formula	space group	theory	result
skutterudite IrSb3	-	PET-OMAD-S (machine-learned potential)	conventional cell volume (32 atoms) 798.9 Å³
AuBa	P6_3/mmc	r2SCAN	conventional cell volume (4 atoms) 139.5 Å³; volume per atom 34.87 Å³
Cu3Au-type Ir3Hf	-	HSE06	conventional cell volume 60.74 Å³; number of atoms in the cell 4
Fe4Zr3Sb2	P-62m	PBEsol	conventional cell volume 146.8 Å³; number of atoms in the cell 9
AlGa2NiCu2Ti3	Amm2	PBEsol	conventional cell volume (18 atoms) 250.0 Å³
LuSeBr	Pmmn	r²SCAN+rVV10	conventional cell volume 173.9 Å³; number of atoms in the cell 6; volume per atom 28.99 Å³
Na3SbSeS3	R3m	MACE-MPA-0 (machine-learned potential)	conventional cell volume (hexagonal axes, 24 atoms) 601.3 Å³
CaBaNI	Pmm2	PET-OMAD-S (machine-learned potential)	conventional cell volume 130.9 Å³; number of atoms in the cell 4; volume per atom 32.72 Å³
CuO	P4_2/mmc	PET-OMat-S (machine-learned potential)	conventional cell volume 44.31 Å³; number of atoms in the cell 4
Sn3CdK	I4mm	r2SCAN	conventional cell volume (Z = 2) 308.0 Å³
Ba3N	Cmme	HSE06	conventional cell volume 752.6 Å³; number of formula units Z 4
Sn12Al23AgTe12	P1	HSEsol	conventional cell volume 1404 Å³; number of formula units Z 1